DFT results

* CF₂Y₂, (11-20) slab, about 7 Å thick (on the ordered crystal's own axes), with Bi for the outermost Y: HSE ionization energy 4.02 eV
* MnGeO₃ (manganese metagermanate) (C2/c, No. 15), (001) face, top layer O, then O and O, from the bulk band edges: HSE surface ionization energy 6.47 eV
* Ag₂Al₂S₃Se (C2, No. 5), (20-1) face, top layer S, then Al, from the bulk band edges: r²SCAN surface ionization energy 6.37 eV
* Ba₂SrTe₇Th (Imm2, No. 44), (100) face: r2SCAN+rVV10 surface ionization energy 4.54 eV
* pyrite-type N₂Si, (100) face, top layer N, then Si, from the bulk band edges: HSE surface ionization energy 7.36 eV
* BiAsS3 (Pnma), (100) surface, ending in S over As (out of AsS), S, S (out of AsS) and 2 Bi, from the bulk band edges: HSE surface ionization energy 6.28 eV
* Si2GeSn (Ama2), (100) surface, 10.0 Å film, hydrogen-capped: HSE surface ionization energy 4.80 eV
* Be₃CdSe₄ (P2₁, No. 4), (40-3) face: r2SCAN+rVV10 surface ionization energy 6.24 eV
* AgMg2AlSe4 (I-42m), (110) surface, ending in AgAlSe2 over Se, from the bulk band edges: r2SCAN+rVV10 surface ionization energy 6.27 eV
* KScSe2, (11-20) film, about 14 Å thick (on the ordered crystal's own axes), with Rb for the outermost K: r²SCAN ionization energy 4.22 eV
* Al₂LiN₄Nb (P2₁, No. 4), (10-1) face: r²SCAN surface ionization energy 4.64 eV
* orthorhombic distrontium germanide (Pnma, No. 62), (100) face, top layer Sr, then Sr and 2 Ge, from the bulk band edges: HSE surface ionization energy 2.36 eV
* AsRuSb (Pmn2₁, No. 31), (010) face, top layer As, then Ru, from the bulk band edges: HSE surface ionization energy 5.59 eV
* LaScO3 (P21/m), (001) surface, 6.4 Å film: GGA-PBEsol surface ionization energy 5.24 eV
* O₆Rh₂Sr (P-31m, No. 162), (0001) face, top layer a half-occupied layer of Sr, then 3 O, from the bulk band edges: r²SCAN surface ionization energy 3.63 eV
* LiInSi2O6 (C2/c), (001) surface, 7.6 Å film: HSE surface ionization energy 7.08 eV
* Pb2CdO2Cl2 (C2/m), (20-3) surface, ending in Cl over Pb, Cd and O, from the bulk band edges: HSE surface ionization energy 6.64 eV
* C₄H₆HgN₈ (I4₁/a, No. 88), (100) face, top layer a half-occupied layer of N, then CH, from the bulk band edges: r2SCAN+rVV10 surface ionization energy 6.95 eV